Computed values

At the r²SCAN+rVV10 level, KCu4Ge2 (No. 166) shows a cell volume V (hexagonal axes) of 371.9 Å³, a number of atoms in the cell of 21 and a volume per atom of 17.71 Å³.
At the r2SCAN level, Zr2ReFe3 (No. 166) shows a cell volume V (hexagonal axes) of 278.6 Å³ and a number of atoms in the cell of 18.